DFT results

According to DFT-r2SCAN, tetragonal Bi$_2$ZnO$_6$ (P4$_2$/mnm, #136) has a shear modulus G of 60 GPa and a Young modulus of 159 GPa.